Simulation summary

DFT (r2SCAN) run on MgFeNi6C (magnesium iron nickel carbide) (F-43m, cubic) finished: unit cell volume (Z = 4) = 386.3 Å³
DFT (r2SCAN) run on Ba-Au-Sn compound BaAuSn3 (I4mm, tetragonal) finished: unit cell volume = 286.0 Å³, number of formula units Z = 2
r²SCAN+D3(BJ) run on orthorhombic Sb2Se3 (Pnma, orthorhombic) finished: unit cell volume (20 atoms) = 554.3 Å³
DFT (r2SCAN) run on Cr-Co-Ir compound Cr2CoIr5 (Amm2, orthorhombic) finished: unit cell volume (Z = 2) = 214.7 Å³
MACE-MPA-0 (machine-learned potential) run on MnFe2Si (manganese iron silicide) (R-3m, rhombohedral) finished: unit cell volume (hexagonal axes, Z = 3) = 130.2 Å³
DFT (r2SCAN) run on ScTa3N4 (P-3m1) finished: unit cell volume = 85.36 Å³, number of atoms in the cell = 8
DFT-PBEsol run on Nb5Si3 (niobium silicide) (I4/mcm, tetragonal) finished: unit cell volume (32 atoms) = 506.2 Å³, volume per atom = 15.82 Å³
DFT-PBE run on BaTe2 (barium telluride) (I4/mcm, tetragonal) finished: unit cell volume (12 atoms) = 474.7 Å³, volume per atom = 39.56 Å³
DFT-PBEsol run on Nb3BN (Cmcm) finished: unit cell volume = 249.2 Å³, number of formula units Z = 4
r²SCAN+rVV10 run on InSb2O6 (P4_2/mnm, tetragonal) finished: unit cell volume (18 atoms) = 226.3 Å³
PET-OMAD-S (machine-learned potential) run on RbCuO (rubidium copper oxide) (I4/mmm, tetragonal) finished: unit cell volume = 513.3 Å³, number of formula units Z = 8
r²SCAN+rVV10 run on SiP (P-3m1, trigonal) finished: unit cell volume = 82.96 Å³, number of atoms in the cell = 4
DFT (r2SCAN) run on TiGe2O6 (P-31m, trigonal) finished: unit cell volume (Z = 1) = 86.22 Å³
r²SCAN+rVV10 run on KBi2Cl7 (potassium bismuth chloride) (P1, triclinic) finished: unit cell volume = 305.5 Å³, number of formula units Z = 1
r²SCAN+rVV10 run on LiGaI4 (lithium gallium iodide) (Pc, monoclinic) finished: unit cell volume (Z = 2) = 456.4 Å³
r²SCAN+rVV10 run on LuTlGeTe3 (P2_1/m, monoclinic) finished: unit cell volume = 394.9 Å³, number of formula units Z = 2
DFT-PBEsol run on Ta2VSi6 (tantalum vanadium silicide) (C222, orthorhombic) finished: unit cell volume (18 atoms) = 247.8 Å³, volume per atom = 13.77 Å³
DFT-PBEsol run on D022 Al3Ta finished: unit cell volume = 124.4 Å³, number of atoms in the cell = 8
DFT-PBEsol run on Pt7Ge (platinum germanide) (Fm-3m, cubic) finished: unit cell volume (Z = 4) = 481.3 Å³
DFT (r2SCAN) run on CsYCdSe3 (cesium yttrium cadmium selenide) (Cmcm, orthorhombic) finished: unit cell volume = 770.4 Å³, number of formula units Z = 4
DFT (r2SCAN) run on Y-Ag-In compound YAg4In (F-43m, cubic) finished: unit cell volume (Z = 4) = 480.2 Å³, volume per atom = 20.01 Å³
hybrid DFT (HSE06) run on ZnMg3Na2K2P4 (Fmm2, orthorhombic) finished: unit cell volume (48 atoms) = 1094 Å³
DFT (r2SCAN) run on Mg-Ti-Ir-Ga compound MgTiIrGa (F-43m, cubic) finished: unit cell volume = 238.6 Å³, number of formula units Z = 4
PBE+U run on MnV3F14 (C2/m) finished: unit cell volume = 581.0 Å³, number of atoms in the cell = 36, volume per atom = 16.14 Å³
PET-OMat-S (machine-learned potential) run on Ti-Co-Hg compound TiCo2Hg (Fm-3m, cubic) finished: unit cell volume (Z = 4) = 224.0 Å³
r²SCAN+rVV10 run on MgSb3O6 (R-3) finished: unit cell volume (hexagonal axes, 60 atoms) = 813.6 Å³
DFT-PBE run on VMo2C3 (vanadium molybdenum carbide) (P6_3/mmc, hexagonal) finished: unit cell volume = 118.6 Å³, number of atoms in the cell = 12
TM run on chalcopyrite AlAgS2 (I-42d, tetragonal) finished: unit cell volume = 333.9 Å³, number of formula units Z = 4, volume per atom = 20.87 Å³
DFT-PBEsol run on Cu2Cd3Sn3O8 (copper cadmium tin oxide) (C2, monoclinic) finished: unit cell volume (Z = 2) = 462.8 Å³
DFT (r2SCAN) run on Rh-Cu-In compound Rh5CuIn4 (P4/mmm, tetragonal) finished: unit cell volume (Z = 1) = 157.0 Å³
r²SCAN+U run on KFeCrO4 (potassium iron chromium oxide) (Cc, monoclinic) finished: unit cell volume (Z = 4) = 453.0 Å³
DFT-PBEsol run on V2Cs2Br5Cl (Amm2, orthorhombic) (remark: not the ground state) finished: unit cell volume = 603.5 Å³, number of formula units Z = 2